Computed values

Compound; Space group; Theory; Result
In4PAs2Sb; #8; DFT (PBEsol); unit cell volume (16 atoms) 463.6 Å³
CsTa34S4; P4/mmm; r2SCAN meta-GGA; unit cell volume (Z = 1) 745.3 Å³
PbP; P-6m2; r2SCAN meta-GGA; volume of the conventional unit cell (4 atoms) 135.3 Å³
LiLu4Ge4; #62; r2SCAN meta-GGA; volume of the unit cell (36 atoms) 748.8 Å³
Ti6CuRhPt4; Cmmm; r2SCAN meta-GGA; "unit cell volume 359.6 Å³; number of atoms in the cell 24"
LaPdZnGe2; I-4m2; r²SCAN+SOC; cell volume V (10 atoms) 193.4 Å³
cubic silver oxide; -; DFT (PBE); "unit-cell volume 112.0 Å³; number of formula units Z 2"
NbW3O8; Fmmm; r²SCAN+U; "unit cell volume 1130 Å³; number of atoms in the cell 96"
PdSe2; Pa-3; PET-OMAD-S (machine-learned potential); "volume of the conventional unit cell 232.7 Å³; number of atoms in the cell 12"
stannite Cu2ZnGeSe4; I-42m; PET-OMAD-S (machine-learned potential); volume of the conventional unit cell (16 atoms) 342.1 Å³
Zr3InN; #221; PET-OMat-S (machine-learned potential); unit cell volume (Z = 1) 92.20 Å³
ScInO2; R-3m; r²SCAN+rVV10; "volume of the unit cell (hexagonal axes, 12 atoms) 169.9 Å³; volume per atom 14.16 Å³"
cadmium silicon phosphide chalcopyrite; -; optB86b-vdW; conventional cell volume (Z = 4) 340.8 Å³
CdPo; Fm-3m; r²SCAN+rVV10; "unit cell volume 238.8 Å³; number of atoms in the cell 8"
GeBi3SbS7; #156; rev-vdW-DF2; cell volume V (12 atoms) 300.7 Å³
YZrSn; #129; r2SCAN meta-GGA; unit cell volume (Z = 2) 157.8 Å³